Formula, Symmetry, Theory, Result
Ru2TiGe, Fm-3m, r²SCAN, Ru RMS displacement per axis at 298 K 0.052 angstrom; Ti RMS displacement per axis at 298 K 0.057 angstrom; Ge RMS displacement per axis at 298 K 0.060 angstrom
ZrY₂S₅, Pnma, r²SCAN, Y RMS displacement per axis at 298 K 0.082 angstrom; Zr RMS displacement per axis at 298 K 0.073 angstrom; S RMS displacement per axis at 298 K 0.082 angstrom